Na2MnPa2Se6 (C2/m) | r2SCAN+rVV10 | average Bader volume of Na 9.6 Å^3 | average Bader volume of Mn 13.4 Å^3 | average Bader volume of Pa 21.2 Å^3 | average Bader volume of Se 37.0 Å^3
SrZnGa (C2/m) | DFT (r2SCAN) | atomic volume 23.5 Å3/atom
a-Al₃₄.₄La₈.₁O₄₅.₅N₁₂.₁ | DFT (r2SCAN) (remark: a learned potential made the glass) | static relative permittivity 12.2
In₂CdPo₄ (I4̄) | hybrid DFT (HSE06) | theoretical minimum vertical gap between the valence and conduction bands 0.55 eV | theoretical band gap including spin-orbit coupling 0.00 eV
Bi₂Ba₃ (R3̄) | hybrid DFT (HSE06) (remark: doubtful: it includes the strain energy of another functional's geometry) | formation enthalpy -1.13 eV/atom
Al₅Zn₃Sr₂ (Ibam) | DFT (r2SCAN) | EFG V_zz (Sr) 2.33 ×10²¹ V/m² | asymmetry parameter of the electric field gradient at Sr 0.07 | absolute value of eQV_zz/h at the strontium nucleus 17.2 MHz | position of the highest-frequency peak in the strontium NQR spectrum 2.87 MHz
Hf2TaSe4Te2 (C2/m) | HISS | theoretical band gap E_g 0.00 eV
HgMg₃S₄ (P4̄3m), point defect Hg(Mg) | DD-RSH-CAM | trap level E_t − E_v (2+/0) 0.91 eV | trap depth E_c − E_t (2+/0) 2.90 eV
HgMgTe₂ (R3m) | r2SCAN+rVV10 and r2SCAN | ν of the strongest IR band 248 1/cm | integrated intensity of the strongest infrared absorption band 326 km/mol | infrared intensity sum 830 km/mol | max. polar LO freq. 271 1/cm
Al₂BiLaO₆ (Cmc2₁) | hybrid DFT (HSE06) | theoretical band gap E_g 4.37 eV
Zn₄Au₅Sc (P4/mmm) | DFT (r2SCAN) | reflectance at a wavelength of 450 nm 58 % | reflectance at a wavelength of 550 nm 62 % | reflectance at a wavelength of 633 nm 69 % | reflectance at a wavelength of 650 nm 71 %
YZn12 on α-Ga2O3(0001) | r2SCAN with HSE06 band edges (remark: this method failed its lab check) | Schottky barrier to the conduction band 0.56 eV | Schottky barrier to the valence band 4.06 eV
CdSn2I6 (C2/m), -1% uniaxial strain along [100] | r2SCAN+rVV10 (remark: without LO-TO splitting) | highest-frequency Γ mode without LO–TO splitting 140 1/cm
Zr₄BN (Imma) | r2SCAN+rVV10 | work of adhesion to Mg(0001) (r2SCAN+rVV10) 2.64 J/m2
ZnH₂S₂O₈ (P2₁/c), hole carriers | r2SCAN + SOC | Seebeck coefficient at 600 K and a carrier concentration of 1e+18 cm⁻³ 749 μV/K | Seebeck coefficient at 600 K and a carrier concentration of 1e+19 cm⁻³ 550 μV/K | Seebeck coefficient at 600 K and a carrier concentration of 1e+20 cm⁻³ 354 μV/K | Seebeck coefficient at 600 K and a carrier concentration of 1e+21 cm⁻³ 172 μV/K
MnSrF₆ (R3̄m) | r2SCAN+U | Weiss temperature -1.3 K
wallisite CuPbTlAs₂S₅ | r2SCANh | atomic volume 24.2 Å3/atom
SnPd₈Fe₂ (C2/m) | DFT (r2SCAN) | Fermi-level DOS projected onto Fe 3d orbitals (per eV per Fe atom) 0.85 | Fermi-level DOS projected onto Pd 4d orbitals (per eV per Pd atom) 0.29 | Fermi-level DOS projected onto Sn 5s orbitals (per eV per Sn atom) 0.087 | Fermi-level DOS projected onto Sn 5p orbitals (per eV per Sn atom) 0.35
YLuSi₂O₇ (C2) | r2SCAN shifted to the HSE06 gap | principal index of refraction at λ = 589 nm with vibration direction 4° from c 1.70 | b-axis refractive index at 589 nm 1.75 | refractive index at 589 nm nearly normal to the bc plane 1.76
InLaS₂ (R3̄m) | DFT (LDA) | formation enthalpy -1.47 eV/atom
NiTaB₂ (Pnma), (101) surface plane, 2 Ni termination above 2 B | DFT (r2SCAN) | surface relaxation Δz of the outer Ni atoms (relative to the slab center, outward positive) -0.05 angstrom
Ca2Ir3PdSn4 (P-4m2) | DFT (r2SCAN) | Fermi-level DOS projected onto Ca 3d orbitals (per eV per Ca atom) 0.46 | Fermi-level DOS projected onto Ir 5d orbitals (per eV per Ir atom) 0.75 | Fermi-level DOS projected onto Pd 4d orbitals (per eV per Pd atom) 0.38 | Fermi-level DOS projected onto Sn 5s orbitals (per eV per Sn atom) 0.059 | Fermi-level DOS projected onto Sn 5p orbitals (per eV per Sn atom) 0.52
YMgIn (P-62m), holes | HSE06 + SOC | Seebeck coefficient at 600 K and a carrier concentration of 1e+18 cm⁻³ -19 μV/K | Seebeck coefficient at 600 K and a carrier concentration of 1e+19 cm⁻³ -19 μV/K | Seebeck coefficient at 600 K and a carrier concentration of 1e+20 cm⁻³ -17 μV/K | Seebeck coefficient at 600 K and a carrier concentration of 1e+21 cm⁻³ 37 μV/K
Ge₃SiTe₆ (R3) | r2SCAN+rVV10 | formation enthalpy -0.04 eV/atom